According to DFT-PBE, LiBaPt (P63/mmc) has a unit cell volume (Z = 2) of 154.6 Å³.
At the DFT-r2SCAN level, SmNbO4 (C2/c) shows a cell volume V of 310.6 Å³ and a number of atoms in the cell of 24.
At the r²SCAN+rVV10 level, Br6Mg2Zr (P3m1, No. 156) shows a unit cell volume of 231.6 Å³ and a number of atoms in the cell of 9.
According to PET-OMat-S (machine-learned potential), C2GeMn6Zn (P4/mmm, No. 123) has a volume of the conventional unit cell of 110.9 Å³, a number of formula units Z of 1 and a volume per atom of 11.09 Å³.
At the WC level, AgInNa2Se2 (P-6m2, No. 187) shows a unit cell volume (Z = 1) of 136.9 Å³.
At the MS0 level, CSiSn6 (P3m1, No. 156) shows a cell volume V of 224.8 Å³, a number of formula units Z of 1 and a volume per atom of 28.10 Å³.
According to HSE06+D3, CuNaSe (P6_3/mmc, No. 194) has a unit cell volume of 109.1 Å³ and a number of formula units Z of 2.
At the r²SCAN+rVV10 level, AsInSe3 (C2/m, No. 12) shows a unit cell volume (Z = 4) of 498.4 Å³.
At the HSE06+D3 level, BCuSe2 (Pna2_1, No. 33) shows a cell volume V of 261.8 Å³ and a number of formula units Z of 4.
According to DFT-r2SCAN, Bi2PdRh (P-3m1, No. 164) has a cell volume V (4 atoms) of 87.40 Å³.
At the DFT-PBE level, GeO4Zr (P-4m2, No. 115) shows a unit-cell volume of 66.16 Å³ and a number of formula units Z of 1.
At the DFT-r2SCAN level, Y2MgPd3Al4 (P-4m2) shows a unit cell volume of 190.8 Å³ and a number of atoms in the cell of 10.
According to rMS-RPBEl, As2Ba3Bi (P-62m, No. 189) has a volume of the conventional unit cell of 484.9 Å³, a number of formula units Z of 2 and a volume per atom of 40.41 Å³.
At the DFT-r2SCAN level, HgMgSSeTe6Zn6 (Cm, No. 8) shows a conventional cell volume (32 atoms) of 893.5 Å³ and a volume per atom of 27.92 Å³.
At the SevenNet-0 (machine-learned potential) level, Mg12Zn2In3Ga (P-6) shows a cell volume V of 389.7 Å³ and a number of formula units Z of 1.
According to DFT-r2SCAN, MnN2Ti2 (P4/nmm, No. 129) has a cell volume (Z = 2) of 103.1 Å³.
At the DFT-r2SCAN level, AgMgPd (P4mm, No. 99) shows a unit cell volume (6 atoms) of 98.28 Å³ and a volume per atom of 16.38 Å³.
According to DFT-r2SCAN, BCu3S4 (I-42m, No. 121) has a unit cell volume of 250.7 Å³ and a number of atoms in the cell of 16.
According to DFT-PBEsol, V9W (P21/m) has a unit cell volume (Z = 2) of 264.2 Å³.
According to DFT-HSE06, O7Pb2Ta2 (C2/m, No. 12) has a cell volume of 401.1 Å³ and a number of atoms in the cell of 22.
At the r²SCAN0 level, spinel CdCr2S4 shows a unit cell volume of 1084 Å³, a number of formula units Z of 8 and a volume per atom of 19.36 Å³.
At the DFT-r2SCAN level, AlFeO6Te (P-42_1m, No. 113) shows a volume of the conventional unit cell (Z = 2) of 183.2 Å³.
At the PET-OMat-S (machine-learned potential) level, Au shows a cell volume of 71.77 Å³, a number of atoms in the cell of 4 and a volume per atom of 17.94 Å³.
According to DFT-r2SCAN, WAl4 (Cmmm) has a unit cell volume (10 atoms) of 177.4 Å³.
At the r²SCAN+rVV10 level, NaO6OsW (P2_1/m, No. 11) shows a unit cell volume of 214.0 Å³ and a number of formula units Z of 2.
At the DFT-r2SCAN level, CuIr2Ti3 (P-3m1, No. 164) shows a unit cell volume (6 atoms) of 88.23 Å³.
According to DFT-PBEsol, RbZr6O12 (R-3) has a unit cell volume (hexagonal axes, Z = 3) of 840.2 Å³.
According to PET-OMAD-S (machine-learned potential), MgPb3 (P-6m2, No. 187) has a unit cell volume of 112.1 Å³ and a number of atoms in the cell of 4.
At the PET-OMAD-S (machine-learned potential) level, PdSi2Zr (Pmn2_1, No. 31) shows a unit cell volume of 123.1 Å³ and a number of formula units Z of 2.
At the r²SCAN+U level, K4Co3FeO8 (P4mm) shows a unit-cell volume of 230.7 Å³ and a number of formula units Z of 1.
According to r²SCAN+U, Ba3VO5 (P4/ncc) has a cell volume of 633.6 Å³, a number of formula units Z of 4 and a volume per atom of 17.60 Å³.
According to SevenNet-0 (machine-learned potential), Co3Pd (P-6m2, No. 187) has a unit cell volume of 49.27 Å³, a number of atoms in the cell of 4 and a volume per atom of 12.32 Å³.